Bi2 Li3 Pd2 [#115] | DFT-r2SCAN | cell volume: 132.6 Å³ | number of formula units Z: 1
As2 O8 Pb3 [#12] | r²SCAN+rVV10 | cell volume (26 atoms): 382.0 Å³